We ran HSE06 hybrid DFT on Eu substituting for Sr in SrCaN4 (C2) (1 in 4) and found that its total magnetic moment per cell is 7 Bohr magnetons and its largest on-site spin moment is 6.758 Bohr magnetons.
When indium-site tin in tetragonal InCd2LiTe4 (I-42m) (sublattice concentration 1/4) is calculated with DFT (PBEsol) (remark: doubtful: the moment doesn't fit the electron count, so bands are partly filled on this k-mesh), the total magnetic moment per cell is 0.501 Bohr magnetons and the largest on-site spin moment is 0.082 Bohr magnetons.
When tetragonal RuIn7Sb8 (P-4m2) (far configuration) is calculated with r2SCAN meta-GGA (remark: doubtful), the total magnetic moment per cell is 0.500 Bohr magnetons, the largest on-site spin moment is 0.135 Bohr magnetons and the pair interaction energy E_int (negative values indicate attraction) is -0.089 eV.
When a neutral Na vacancy (site 3 of 3) in Na3MoO3F3 (R3) (30-atom cell) is calculated with r2SCAN meta-GGA, the total magnetic moment per cell is 1 Bohr magnetons and the largest on-site spin moment is 0.258 Bohr magnetons.
We ran PBEsol+SOC on cobalt-site manganese (site 1 of 2) in monoclinic Co3YO6 (C2/m) (sublattice concentration 1/9) and found that its total magnetic moment per cell is 3.989 Bohr magnetons, its largest on-site spin moment is 3.397 Bohr magnetons and its maximum absolute local orbital moment is 0.005 Bohr magnetons.
We ran vdW-DF2 on copper-site cobalt in stannite-type CZGeSe (sublattice concentration 1/8) (remark: doubtful: the moment doesn't fit the electron count, so bands are partly filled on this k-mesh) and found that its total magnetic moment per cell is 2.37 Bohr magnetons and its largest on-site spin moment is 1.871 Bohr magnetons.
When copper-site palladium in orthorhombic Cu2SiS3 (Cmc21) (sublattice concentration 1/12) is calculated with WC, the total magnetic moment per cell is 0.979 Bohr magnetons and the largest on-site spin moment is 0.347 Bohr magnetons.
When vanadium-site chromium in trigonal VMoSe2Te2 (P3m1) (sublattice concentration 1/4) is calculated with HSE06 hybrid DFT, the total magnetic moment per cell is 2.999 Bohr magnetons and the largest on-site spin moment is 2.954 Bohr magnetons.
When neutral carbon on the boron site in tetragonal rubidium tetracyanoborate (I41/a) (calculated in a cell of 40 atoms) is calculated with DFT (PBEsol), the total magnetic moment per cell is 1 Bohr magnetons and the largest on-site spin moment is 0.044 Bohr magnetons.
When S substituting for F (site 1 of 2) in Ba2CdSe2F2 (P-4m2) (1 in 8) is calculated with mBEEF, the total magnetic moment per cell is 0.999 Bohr magnetons and the largest on-site spin moment is 0.249 Bohr magnetons.
We ran r2SCAN meta-GGA on vanadium-site hafnium in scheelite-type scandium orthovanadate (I41/a) (sublattice concentration 1/10) and found that its total magnetic moment per cell is 1 Bohr magnetons and its largest on-site spin moment is 0.112 Bohr magnetons.
We ran AM05 on boron-site germanium in tetragonal AlLi2BS4 (I-4) (sublattice concentration 1/8) and found that its total magnetic moment per cell is 0.997 Bohr magnetons and its largest on-site spin moment is 0.206 Bohr magnetons.
We ran PBEsol+D3(BJ) on Tl substituting for Hg in Mg3HgZn2Te6 (P3m1) (1 in 4) (remark: doubtful: the moment doesn't fit the electron count, so bands are partly filled on this k-mesh) and found that its total magnetic moment per cell is 0.681 Bohr magnetons and its largest on-site spin moment is 0.125 Bohr magnetons.
We ran DFT (PBEsol) on tellurium-site antimony in tetragonal AlAgMg2Te4 (I-42m) (sublattice concentration 1/20) and found that its total magnetic moment per cell is 1 Bohr magnetons and its largest on-site spin moment is 0.213 Bohr magnetons.
When a neutral gallium vacancy (site 1 of 2) in orthorhombic AlGa2N3 (C2221) (calculated in a cell of 48 atoms) is calculated with DFT-LDA, the total magnetic moment per cell is 3 Bohr magnetons and the largest on-site spin moment is 0.666 Bohr magnetons.
We ran DD-r2SCANH on tin-site chromium in orthorhombic dicadmium stannate (sublattice concentration 1/4) and found that its total magnetic moment per cell is 2 Bohr magnetons.
We ran r2SCAN+D3(BJ)-ATM on Y substituting for V in α-V2O5 (Pmmn) (1 in 8) and found that its total magnetic moment per cell is 2 Bohr magnetons and its largest on-site spin moment is 1.293 Bohr magnetons.
We ran HLE17 on vanadium-site molybdenum in cubic VKCl6 (F-43m) (sublattice concentration 1/4) and found that its total magnetic moment per cell is 1 Bohr magnetons and its largest on-site spin moment is 0.863 Bohr magnetons.
We ran DFT (PBEsol) on calcium-site scandium (9-fold site) in trigonal Cu2Mg2Ca3As4 (P-3m1) (sublattice concentration 1/9) (remark: doubtful: the moment doesn't fit the electron count, so bands are partly filled on this k-mesh) and found that its total magnetic moment per cell is 0.625 Bohr magnetons and its largest on-site spin moment is 0.230 Bohr magnetons.
We ran r2SCAN+D3(BJ)-ATM on a neutral gallium vacancy (site 1 of 2) in monoclinic GaInN2 (Pc) (calculated in a cell of 32 atoms) and found that its total magnetic moment per cell is 3 Bohr magnetons and its largest on-site spin moment is 0.614 Bohr magnetons.
We ran r2SCAN meta-GGA on iridium-site platinum in trigonal CoIr2Ru3 (P-3m1) (5.56% Pt doping) (remark: doubtful) and found that its total magnetic moment per cell is 22.59 Bohr magnetons.
We ran r2SCAN+D3(BJ) on a neutral sulfur vacancy (site 6 of 6) in rhombohedral Hg3Cd4S6Se (R3m) (calculated in a cell of 42 atoms) and found that its total magnetic moment per cell is 0.000 Bohr magnetons and its largest on-site spin moment is 0.000 Bohr magnetons.
When titanium-site gadolinium in ramsdellite titanium(IV) oxide (sublattice concentration 1/8) is calculated with TM, the total magnetic moment per cell is 6 Bohr magnetons and the largest on-site spin moment is 6.569 Bohr magnetons.
When fluorine-site oxygen (site 3 of 4) in monoclinic Y2SrF8 (C2) (sublattice concentration 1/24) is calculated with DFT (PBEsol), the total magnetic moment per cell is 1 Bohr magnetons and the largest on-site spin moment is 0.813 Bohr magnetons.
We ran DFT (PBEsol) on a neutral vanadium self-interstitial in rhombohedral VKS2O8 (R-3) (calculated in a cell of 36 atoms) and found that its total magnetic moment per cell is 11 Bohr magnetons and its largest on-site spin moment is 2.235 Bohr magnetons.
We ran r2SCAN+rVV10 on palladium-site nickel in L12 SnPd3 (Pm-3m) (sublattice concentration 1/24) and found that its total magnetic moment per cell is 0.074 Bohr magnetons and its largest on-site spin moment is 0.091 Bohr magnetons.
When germanium-site vanadium in tetragonal hafnium germanate (I41/a) (sublattice concentration 1/4) is calculated with N12, the total magnetic moment per cell is 1 Bohr magnetons and the largest on-site spin moment is 0.896 Bohr magnetons.
When arsenic-site tin in monoclinic Zn2Si2P3As (C2) (sublattice concentration 1/4) is calculated with r2SCAN meta-GGA (remark: doubtful), the total magnetic moment per cell is 0.108 Bohr magnetons and the largest on-site spin moment is 0.032 Bohr magnetons.
We ran TASK on Pb substituting for Al (site 1 of 2) in LiHAlPO5 (P-1) (1 in 4) and found that its total magnetic moment per cell is 0.996 Bohr magnetons and its largest on-site spin moment is 0.332 Bohr magnetons.
We ran DFT-LDA on antimony-site nickel (next to 3 Se and 3 Te) in rhombohedral Sb2Se2Te (R3m) (sublattice concentration 1/14) (remark: doubtful: the moment doesn't fit the electron count, so bands are partly filled on this k-mesh) and found that its total magnetic moment per cell is 0.756 Bohr magnetons and its largest on-site spin moment is 0.406 Bohr magnetons.
We ran WC on boron-site germanium in rhombohedral Zn2RbBO3Cl2 (R32) (sublattice concentration 1/4) and found that its total magnetic moment per cell is 1 Bohr magnetons and its largest on-site spin moment is 0.171 Bohr magnetons.
When tantalum-site tungsten in orthorhombic TaLu2LaO7 (Cmcm) (sublattice concentration 1/4) is calculated with DFT (PBEsol), the total magnetic moment per cell is 1 Bohr magnetons and the largest on-site spin moment is 0.486 Bohr magnetons.